DFT results

r2SCAN meta-GGA run on tetragonal MnFeAl₂ (space group P4/mmm), no spin finished: ρ_calc = 5.82 g cm⁻³, cohesive energy (E_coh) = 3.72 eV per atom, total DOS at the Fermi energy = 1.558 per eV per atom
r2SCAN meta-GGA run on orthorhombic ordered Mg₀.₂₅Zn₀.₇₅O (space group Cmcm) finished: ρ_calc = 4.79 g cm⁻³, energy relative to competing phases = 55 meV/atom, cohesive energy (E_coh) = 4.10 eV per atom
DFT (PBEsol) run on hexagonal ZrMnGaC (space group P6̄m2) finished: ρ_calc = 7.011 g cm⁻³, average nearest-neighbor distance = 2.248 Å, unit-cell parameter a = 3.111 Å, cell parameter along the c axis = 12.88 Å, average of the 3 shortest interatomic distances from the Zr site = 2.266 Å
r2SCAN+D4 run on trigonal BiSe₃ (space group P3̄1m) finished: ρ_calc = 5.29 g cm⁻³, energy relative to competing phases = 211 meV/atom, total DOS at the Fermi energy = 0.09 per eV per atom
r2SCAN meta-GGA run on tetragonal Ba₂ZnIn₇ (space group P4̄m2) finished: ρ_calc = 6.53 g cm⁻³
r2SCAN+rVV10 run on rhombohedral KNaRuOsO₆ (space group R3̄) finished: ρ_calc = 5.60 g cm⁻³, energy relative to competing phases = 39 meV/atom, cohesive energy (E_coh) = 4.88 eV per atom
r2SCAN meta-GGA run on hexagonal Ta₂Zn₄N (space group P6₃/mmc) finished: ρ_calc = 10.72 g cm⁻³, energy relative to competing phases = 130 meV/atom, cohesive energy (E_coh) = 4.14 eV per atom, total DOS at the Fermi energy = 0.21 per eV per atom
r2SCAN meta-GGA run on tetragonal CaAg₂GeS₄ (space group I4̄2m) finished: ρ_calc = 4.38 g cm⁻³
r2SCAN meta-GGA run on orthorhombic Mo₇B₂ (space group Pmmn) finished: ρ_calc = 9.64 g cm⁻³, energy relative to competing phases = 9 meV/atom, cohesive energy (E_coh) = 5.98 eV per atom, total DOS at the Fermi energy = 0.50 per eV per atom
r2SCAN meta-GGA run on cubic La₂CoGa₆ (space group Fm3̄m) finished: ρ_calc = 7.15 g cm⁻³, energy relative to competing phases = 69 meV/atom, cohesive energy (E_coh) = 3.85 eV per atom, total DOS at the Fermi energy = 0.34 per eV per atom
r2SCAN meta-GGA run on YCr (space group Pbcm) finished: ρ_calc = 4.96 g cm⁻³, energy relative to competing phases = 65 meV/atom, cohesive energy (E_coh) = 3.74 eV per atom, total DOS at the Fermi energy = 0.58 per eV per atom
r2SCAN meta-GGA run on CaHfO (space group Cmcm) finished: ρ_calc = 7.67 g cm⁻³, energy relative to competing phases = 47 meV/atom, cohesive energy (E_coh) = 5.86 eV per atom, total DOS at the Fermi energy = 0.28 per eV per atom
r2SCAN meta-GGA run on monoclinic LiCuFeSnS₄ (space group Pm) finished: ρ_calc = 3.97 g cm⁻³, energy relative to competing phases = 99 meV/atom, cohesive energy (E_coh) = 3.78 eV per atom, total DOS at the Fermi energy = 0.03 per eV per atom
r2SCAN+D3(BJ) run on trigonal ordered SnS₁.₂Te₀.₈ (space group P3m1) finished: ρ_calc = 5.401 g cm⁻³, average nearest-neighbor distance = 2.696 Å, unit-cell parameter a = 3.832 Å, cell parameter along the c axis = 31.34 Å, mean first-shell distance at the Sn site = 2.627 Å
r2SCAN+rVV10 run on glassy Si-Al-Mg-O (cation ratio Si:Al:Mg = 46:31:23) (remark: a learned potential made the glass) finished: density d = 2.68 g cm⁻³
r2SCAN meta-GGA run on hexagonal RuSn₈ (space group P6̄2m) finished: ρ_calc = 7.588 g cm⁻³, average nearest-neighbor distance = 2.871 Å, unit-cell parameter a = 7.945 Å, cell parameter along the c axis = 4.206 Å, average of the 9 shortest interatomic distances from the Ru site = 2.806 Å